First-principles data

RPBE run on A15 Nb3Ir finished: magnetic moment per formula unit = 0.00 μB
r²SCAN run on potassium aluminum hydride (P3, No. 143) finished: magnetic moment per formula unit = 0.00 μB
r²SCAN+rVV10 run on SnSi7 (I-42m, No. 121) finished: magnetic moment per formula unit = 0.00 μB
r²SCAN+rVV10 run on MgZrTe3 (P2/m, No. 10) finished: magnetic moment per formula unit = 0.00 μB
r²SCAN+rVV10 run on CsLiBr2 (P4/nmm, No. 129) finished: magnetic moment per formula unit = 0.00 μB
r²SCAN+rVV10 run on Cs2Mg(TeO3)2 (R-3m, No. 166) finished: magnetic moment per formula unit = 0.00 μB
HSE run on Li2CuP (P63/mmc, No. 194) finished: magnetic moment per formula unit = 0.00 μB
r²SCAN+rVV10 run on ScSbN (P4/nmm, No. 129) finished: magnetic moment per formula unit = 0.00 μB
r²SCAN run on Tl4MnInF9 (Pmc21, No. 26) (remark: another spin order may be lower) finished: magnetic moment per formula unit = 5.00 μB
r²SCAN run on La5Ru3In2 (I213, No. 199) finished: magnetic moment per formula unit = 0.00 μB
GGA-PBEsol run on cubic GaV4S8 finished: magnetic moment per formula unit = 0.00 μB
HSE run on Cu2InGaTe4 (I-4, No. 82) finished: magnetic moment per formula unit = 0.00 μB